Simulation summary

With r2SCAN meta-GGA, we obtain for Ag2Au4Sn3 in C2/m, no. 12 an imaginary part of the interband dielectric function at 3 eV of 10 and an imaginary part of the interband dielectric function at 5 eV of 4.4.